HfPdZn2 (F-43m) was studied in DFT (r2SCAN), where its conventional cell volume (16 atoms) equals 252.6 Å³ and its volume per atom equals 15.79 Å³.

rhombohedral Ca2Au3Si (R-3m, #166) was studied in vdW-DF2, where its unit-cell volume (hexagonal axes) equals 410.2 Å³, its number of formula units Z equals 3 and its volume per atom equals 22.79 Å³.

rhombohedral CuInTe2 (R3m, #160) was studied in hybrid DFT (HSE06), where its volume of the conventional unit cell (hexagonal axes) equals 367.0 Å³ and its number of formula units Z equals 3.

Within r2SCAN+rVV10, orthorhombic Ca2BiO2(AsO4) (Cmc21, #36) is found to have a unit cell volume of 577.2 Å³, a number of formula units Z of 4 and a volume per atom of 14.43 Å³.

rhombohedral Ba3Pt8In (R3m, #160) was studied in DFT (r2SCAN), where its volume of the unit cell (hexagonal axes, 36 atoms) equals 736.9 Å³.

Within vdW-DF2, monoclinic Ni3Sn3Sb (Cm, #8) is found to have a unit cell volume (14 atoms) of 297.7 Å³.

rhombohedral Cr2Nb2O11 (R-3m, #166) was studied in r2SCAN+U, where its unit cell volume (hexagonal axes, Z = 3) equals 663.3 Å³.

triclinic Tl2In2ZrTe4 (P-1, #2) was studied in DFT (r2SCAN), where its volume of the conventional unit cell (9 atoms) equals 303.6 Å³ and its volume per atom equals 33.73 Å³.

tetragonal In2PBi (I-42d, #122) was studied in PET-OMAD-S (machine-learned potential), where its cell volume equals 493.5 Å³ and its number of formula units Z equals 4.

orthorhombic ZnSiO3 (Imm2, #44) was studied in rigid-ion Morse (force field), where its unit cell volume equals 181.8 Å³ and its number of formula units Z equals 4.

tetragonal MgCoTe3 (P4/mmm, #123) was studied in r2SCAN+rVV10, where its conventional cell volume (5 atoms) equals 117.3 Å³.

Within TM, Ga2Al2NAs3 (P-4m2) is found to have a unit cell volume of 154.9 Å³, a number of atoms in the cell of 8 and a volume per atom of 19.36 Å³.

LuNiGa2 (Cmcm) was studied in DFT-PBEsol, where its unit cell volume (16 atoms) equals 255.8 Å³ and its volume per atom equals 15.98 Å³.

trigonal Sr2PbMgNb2O9 (P-3m1, #164) was studied in MACE-MPA-0 (machine-learned potential), where its unit cell volume equals 202.0 Å³ and its number of formula units Z equals 1.

Within SevenNet-0 (machine-learned potential), Sc2TlO4F (C2/m) is found to have a volume of the unit cell (Z = 2) of 188.2 Å³.

tetragonal Ti4Mn3Pd (P4/mmm, #123) was studied in SevenNet-l3i5 (machine-learned potential), where its unit cell volume (Z = 1) equals 111.6 Å³ and its volume per atom equals 13.95 Å³.

Sc3CoC4 (Immm) was studied in DFT (r2SCAN), where its unit-cell volume (16 atoms) equals 176.8 Å³.

Within HISS+SOC, tetragonal La2SiO2 (I4/mmm, #139) is found to have a volume of the conventional unit cell of 223.0 Å³ and a number of formula units Z of 2.

Within hybrid DFT (HSE06), HfV2O4 (Imma) is found to have a volume of the conventional unit cell (Z = 4) of 291.2 Å³ and a volume per atom of 10.40 Å³.

double perovskite Pb2CoTeO6 (C2/m, #12) was studied in DFT (r2SCAN), where its unit cell volume equals 257.4 Å³, its number of atoms in the cell equals 20 and its volume per atom equals 12.87 Å³.

cubic Mo6CuPt (Pm-3, #200) was studied in DFT (r2SCAN), where its unit cell volume equals 120.8 Å³ and its number of formula units Z equals 1.

orthorhombic CsLiSO4 (Pnma, #62) was studied in DFT (LDA), where its unit cell volume equals 417.8 Å³ and its number of atoms in the cell equals 28.

AlB2-type MgB2 was studied in DFT (r2SCAN), where its cell volume (Z = 1) equals 28.62 Å³ and its volume per atom equals 9.540 Å³.

Within r2SCAN+D3(BJ), monoclinic TlCl3 (C2/m, #12) is found to have a unit cell volume (16 atoms) of 446.0 Å³.

Within DFT (r2SCAN), imiterite (Ag2HgS2) (P21/c) is found to have a unit cell volume (Z = 2) of 207.5 Å³.

Within PET-OMAD-S (machine-learned potential), monoclinic ordered Mg0.5Cd0.5Se0.75S0.25 (Cm, #8) is found to have a unit cell volume (16 atoms) of 419.9 Å³.

orthorhombic ZnGeP2 (Fdd2, #43) was studied in DFT-PBEsol, where its conventional cell volume (Z = 8) equals 632.8 Å³ and its volume per atom equals 19.77 Å³.

Nb3Pd2 (I4/mmm) was studied in PET-OMat-S (machine-learned potential), where its cell volume equals 169.1 Å³, its number of atoms in the cell equals 10 and its volume per atom equals 16.91 Å³.

orthorhombic Sr3Zn3In2 (Cmcm, #63) was studied in DFT (r2SCAN), where its unit-cell volume (Z = 4) equals 890.2 Å³.

monoclinic MnPt3Se8 (C2/m, #12) was studied in rev-vdW-DF2, where its unit cell volume (24 atoms) equals 492.6 Å³ and its volume per atom equals 20.53 Å³.

tetragonal ScPdNS (P4/mmm, #123) was studied in DFT (r2SCAN), where its volume of the conventional unit cell equals 56.78 Å³, its number of formula units Z equals 1 and its volume per atom equals 14.20 Å³.

Within DFT (r2SCAN), monoclinic La2TiN3 (C2/c, #15) is found to have a unit cell volume (48 atoms) of 770.9 Å³ and a volume per atom of 16.06 Å³.